Computed values

When In3AlP4 (space group I-42m) (temperature: 300) is calculated with DFT-r2SCAN, the r2SCAN BTE lattice thermal conductivity along c at 300 K is 33.72 W/(m·K) and the r2SCAN isotope effect P = (κ_pure − κ_nat)/κ_nat on the lattice thermal conductivity at 300 K is 0.54 %.
When a random alloy of Sc0.625Y0.375VO4 (space group I41/amd) is calculated with DFT-r2SCAN, the average nearest-neighbor distance d(Sc–O) is 2.26 angstrom and the average nearest-neighbor distance d(Y–O) is 2.35 angstrom.